Computed values

compound & symmetry & method & result \\
\hline
YSc14Zr & P4/mmm & DFT-r2SCAN & energy above the ground-state hull 78 meV per atom; energy of cohesion 4.06 eV atom⁻¹; N(E$_F$) 1.02 per eV per atom; unrenormalised electronic heat capacity coefficient 38.4 mJ/(mol K²); calculated density 3.31 g/cc \\
La3ScSn12 & P4/mmm & DFT-r2SCAN & energy above the ground-state hull 35 meV per atom; energy of cohesion 3.91 eV atom⁻¹; N(E$_F$) 0.62 per eV per atom; unrenormalised electronic heat capacity coefficient 23.5 mJ/(mol K²); calculated density 7.30 g/cc; formation energy with SOC -0.474 eV atom⁻¹ \\